MACE-MPA-0+D3(BJ) (machine-learned potential) run on tetragonal ZnBa3N2O (P4/mmm) finished: volume of the unit cell (Z = 1) = 153.1 Å³
GAM run on Ca2MgSbBi (Cmc21) finished: cell volume V = 618.2 Å³, number of atoms in the cell = 20
DFT-HSE06 run on hexagonal IrGe2 (P6/mmm) finished: unit-cell volume (3 atoms) = 47.82 Å³
DFT-PBE run on hexagonal V5TaN6 (P-6m2) finished: volume of the conventional unit cell = 109.3 Å³, number of atoms in the cell = 12
DFT-r2SCAN run on orthorhombic PtC2N2 (Cmmm) finished: unit cell volume = 358.8 Å³, number of atoms in the cell = 20
rVV10 run on orthorhombic mercury selenide (Pnma) finished: cell volume V = 231.1 Å³, number of formula units Z = 4
DFT-PBEsol run on tetragonal Zn2NiCoZr2Sc2 (I4mm) finished: cell volume (16 atoms) = 265.9 Å³, volume per atom = 16.62 Å³
SevenNet-0 (machine-learned potential) run on orthorhombic GaInBa2O5 (Ima2) finished: unit-cell volume (Z = 4) = 591.2 Å³
PET-OMAD-S (machine-learned potential) run on tetragonal BiHf4Zn4Sb3 (I4mm) finished: unit cell volume (Z = 2) = 500.8 Å³
DFT-r2SCAN run on Sn4SiGe5 (R3m) finished: unit cell volume (hexagonal axes) = 820.2 Å³, number of atoms in the cell = 30, volume per atom = 27.34 Å³
DFT-PBEsol run on ZrSiS (P4/nmm) finished: volume of the conventional unit cell = 99.51 Å³, number of atoms in the cell = 6
r²SCAN+rVV10 run on rhombohedral Mo3TeS8 (R-3m) finished: cell volume V (hexagonal axes) = 748.6 Å³, number of atoms in the cell = 36